{"formula": "La₂Mg₃Cu₂", "sg": "C2/m, #12", "xc": "r²SCAN", "La 5d PDOS per atom integrated over occupied states": 2.8, "centre of gravity of the occupied La 5d states with respect to the Fermi energy [eV]": -1.66, "La 4f PDOS per atom integrated over occupied states": 0.1, "centre of gravity of the occupied La 4f states with respect to the Fermi energy [eV]": -1.43, "Cu 3d PDOS per atom integrated over occupied states": 9.7, "centre of gravity of the occupied Cu 3d states with respect to the Fermi energy [eV]": -3.21}
{"formula": "(221)-oriented Heusler Cu₂HfAl surface", "xc": "r²SCAN", "work function φ [eV]": 3.9}